{"compound": "NiMn3Co4B4", "space_group": "Amm2, no. 38", "method": "GGA-PBEsol", "remark": "another spin order may be lower", "magnetic moment [μB/formula unit]": 8.34}
{"compound": "HfGe", "space_group": "Fm-3m, no. 225", "method": "r²SCAN", "magnetic moment [μB/formula unit]": 0.00}
{"compound": "Re2Bi2O7", "space_group": "Fd-3m, no. 227", "method": "r²SCAN", "net magnetisation [μB per formula unit]": 0.00}
{"compound": "Cr3GeC", "space_group": "Pm-3m", "method": "r²SCAN", "net moment [μB/formula unit]": 0.00}